Computed values

Formula; Symmetry; System; experiment; Theory; Remark; Result
lanthanum triiodide (LaI₃); No. 63; -; -; r2SCAN+rVV10; -; gravimetric heat capacity at constant volume (298 K) 0.189 J/g·K
SrNiCuZn; R3m; -; -; r2SCAN-L; -; volume per atom 20.1 Å3/atom
Cu₈K₃Se₆; No. 12; -; -; r2SCAN meta-GGA; -; maximum ρλ over the transport axes 393 ×10⁻¹⁶ Ω m²
Sn₂AlPd₄Ca; No. 166; -; -; r2SCAN meta-GGA; -; maximum ρλ over the transport axes 17.7 ×10⁻¹⁶ Ω m²
TiTa₃C₄; No. 221; -; -; HSE06 hybrid DFT; -; electronic density of states near the Fermi level (within about 0.2 eV) 0.219 states/eV per atom
PdIrBa₂O₆; No. 225; -; -; GGA-PBEsol; doubtful; formation energy -1.57 eV per atom
CdNi₄Pu; No. 216; -; -; r2SCAN meta-GGA; -; volume per atom 14.3 Å3/atom
PtFr₂H₄; No. 139; neutral vacancy on the Fr sublattice, simulation box of 28 atoms; -; r2SCAN meta-GGA; -; "net spin magnetic moment per cell 1 Bohr magnetons; maximum local spin moment 0.105 Bohr magnetons"
V₂Bi₄O₁₁; No. 8; -; -; r2SCAN meta-GGA; signs depend on the cell's orientation; "Pockels coefficient r23 2.12 pm/V; Pockels coefficient r13 -1.68 pm/V; Pockels coefficient r51 -0.41 pm/V; Pockels coefficient r53 0.40 pm/V"
Zr₂InTl₃O₁₀; No. 2; -; -; r2SCAN meta-GGA; -; "mass per unit volume 8.27 g/cc; decomposition energy (negative if stable) 131 meV/atom; cohesive energy 4.96 eV per atom"
Y₂O₄; No. 12; -; -; HSE06 hybrid DFT; -; "phonon thermal conductivity along a at 300 K from the BTE with HSE06 force constants 17.56 W/m·K; lattice thermal conductivity along the b axis at 300 K from the Boltzmann transport equation with HSE06 17.82 W/m·K; c-axis κ_l at T = 300 K obtained by solving the BTE at the HSE06 level 15.25 W/m·K; κ-weighted median phonon MFP (HSE06, BTE, 300 K) 43.2 nm; directionally averaged lattice thermal conductivity κ_L of the isotopically pure crystal at 300 K from the HSE06 phonon BTE 16.94 W/m·K; HSE06-BTE ratio of four-phonon to total scattering for heat-conducting modes at T = 300 K 3.3 %"
rocksalt tin arsenide; -; -; -; r2SCAN meta-GGA; -; "reflectance at a wavelength of 450 nm 77 %; reflectance at a wavelength of 550 nm 77 %; reflectance at a wavelength of 633 nm 75 %; reflectance at a wavelength of 650 nm 73 %"
Hf2TaVC4; I4/mmm; -; -; rMS-RPBEl; -; electronic density of states near the Fermi level (within about 0.2 eV) 0.394 states/eV per atom
LiHgPd2F8; C2/m; -; -; r2SCAN shifted to the HSE06 gap; -; "electronic contribution to the dielectric constant 10.1; refractive index at 589 nm 1.56; double refraction at long wavelengths 2.912; double refraction for 589 nm light 0.781; direct-transition absorption onset at α = 1 × 10⁴ cm⁻¹ 0.48 eV"
C8H9ClN2O3; P-1; -; -; r2SCAN+D3(BJ); -; volume per atom 10.1 Å3/atom
IrNb₃; No. 223; T/K = 600; -; r2SCAN meta-GGA; -; "50% quantile of the κ_L-weighted phonon frequency distribution 102 1/cm; 90% quantile of the κ_L-weighted phonon frequency distribution 205 1/cm"
Ag(C₆H₆N₄)(PF₆); No. 2; -; -; r2SCAN+rVV10; -; "electron DOS mass m_de 3.6 m₀; conduction-band effective DOS at 300 K 1.7e+20 cm^-3; CB1–CB2 separation 0.57 eV; hole effective mass m_h* 2.3 m₀; m_h* (DOS) 3.9 m₀; hole effective density of states (Nv) at 300 K 1.9e+20 cm^-3"
Rh₂Ni₃; No. 139; -; -; r2SCAN meta-GGA; -; "unscreened plasma energy of the conduction electrons 6.92 eV; lowest unscreened intraband plasma energy over electric-field directions 6.10 eV; LSPR quality factor −ε′/ε″ (λ = 633 nm) 0.74; absorptance averaged over the solar spectrum in the opaque limit 25 %; T_lum (film thickness 10 nm) 16 %; energy width ΔE of the hyperbolic window 0.00 eV"
ZnCo₂La; No. 160; -; -; r2SCAN meta-GGA; -; "reflectance at a wavelength of 450 nm 53 %; reflectance at a wavelength of 550 nm 54 %; reflectance at a wavelength of 633 nm 54 %; reflectance at a wavelength of 650 nm 54 %"
R3m InSe(0001) on P63/mmc MoTe2(0001), fit 2; -; -; -; r2SCAN+rVV10 with HSE06 band edges; -; "ΔE_v (film relative to the substrate) -0.459 eV; ΔE_c (film relative to the substrate) -0.544 eV"
Ga₂TlNaTe₄; No. 97; -; -; r2SCAN+rVV10; -; "electron DOS mass m_de 0.64 m₀; conduction-band effective DOS at 300 K 1.3e+19 cm^-3; CB1–CB2 separation 1.35 eV; hole effective mass m_h* 0.65 m₀; m_h* (DOS) 1.7 m₀; hole effective density of states (Nv) at 300 K 5.4e+19 cm^-3"
magnesium orthogermanate (Mg₂GeO₄); No. 227; N replacing O; -; r2SCAN with HSE06 band edges; -; "charge-state transition level (0/+) referenced to the VBM 1.71 eV; charge-state transition level (0/+) under the CBM 3.52 eV; charge-state transition level (−/0) referenced to the VBM 3.14 eV; charge-state transition level (−/0) under the CBM 2.08 eV"
ZnCu₄Ca₂Ge₃; No. 115; -; -; r2SCAN meta-GGA; -; "minimum Cu–Ge interatomic distance 2.38 Å; minimum Cu–Zn interatomic distance 2.45 Å; minimum Ca–Ge interatomic distance 3.13 Å"
In₂CuSm(130) surface; No. 63; -; -; r2SCAN meta-GGA; -; surface energy per unit area 0.93 J/m²
Pt₃Mn; No. 123; biaxial ε_∥ = +1.6%, (001) plane; unstrained Pt3Mn (Cu3Au type, Pm-3m): saturation moment per atom = 1.01 μB (0 K, ordered state); GGA-PBEsol; -; magnetic moment per atom 0.00 Bohr magnetons per atom
NiCo₂Ru₂; No. 10; biaxial ε_∥ = -1%, (001) plane; -; r2SCAN meta-GGA; -; lowest zone-center optical phonon frequency (negative if imaginary) 83.48 1/cm
Gd4Mo4O11; Pbam; -; -; r2SCAN+U; -; "O 2p orbital occupancy per atom 4.9; occupied O 2p band centre relative to the VBM -3.64 eV"
Np3AmO8; R-3m; -; -; r2SCAN meta-GGA; -; "unsigned on-site spin magnetic moment (Am, w/ SOC) 4.94 Bohr magnetons; net spin moment with SOC 13.46 μB per formula unit"
CuBiO₃; No. 62; -; -; r2SCAN meta-GGA; -; formation energy -0.96 eV per atom
HgCd3O4; Pmn21; electrons; -; r2SCAN + SOC; The undoped crystal's own electrons and holes change the coefficient by 10 μV/K or more up to 10¹⁹ per cm³ at 300 K, up to 10¹⁹ at 600 K and up to 10¹⁹ at 900 K, and the second set's often at heavier doping and lower temperature too. Those values hang on the gap, and on giving electrons and holes the same relaxation time. r2SCAN usually makes a gap too narrow. HSE06 gives these bands a gap of 0.56 eV; "highest power factor normalised by the relaxation time at 300 K 1.4 ×10¹⁰ W/(m K² s); highest power factor normalised by the relaxation time at 600 K 3.4 ×10¹⁰ W/(m K² s); highest power factor normalised by the relaxation time at 900 K 6.8 ×10¹⁰ W/(m K² s)"
V₂CrFeO₈; No. 12; -; -; r2SCAN+U shifted to the HSE06 gap; -; "n(0) 2.24; electronic contribution to the dielectric constant 5.01; refractive index at 589 nm 2.35; double refraction at long wavelengths 0.096; double refraction for 589 nm light 0.113; Abbe no. 14"
Al₆Cu₅Ni(010) surface; No. 65; film thickness 18.5 Å; -; r2SCAN+rVV10; doubtful: the k-mesh, or the interpolation on it, may be too coarse; WF 4.72 eV